CaNi2AsN (space group Cmcm, orthorhombic) was studied in r2SCAN meta-GGA, where its energy above hull equals 30 meV/atom, its cohesive energy equals 4.40 eV/atom, its states at Fermi level equals 0.52 per eV per atom, its unenhanced Sommerfeld coefficient equals 6.15 mJ/(mol K²) and its density equals 5.97 g/cm³.